Compound & Space group & Functional & Result \\
\hline
monoclinic sodium hydrosulfide & P2$_{1}$/m, no. 11 & r2SCAN & volume of the unit cell 101.9 Å³; number of formula units Z 2 \\
monoclinic AsC$_{4}$Nb$_{6}$P$_{3}$Ti$_{2}$ & Cm, no. 8 & PBEsol & volume of the unit cell (Z = 2) 422.9 Å³ \\
rhombohedral AlGa$_{7}$N$_{2}$P$_{6}$ & R3m, no. 160 & MACE-MPA-0 (machine-learned potential) & unit cell volume (hexagonal axes) 880.0 Å³; number of formula units Z 3 \\
orthorhombic Pd$_{3}$Ta$_{2}$ & Fmmm, no. 69 & vdW-DF2 & cell volume V 351.6 Å³; number of atoms in the cell 20; volume per atom 17.58 Å³ \\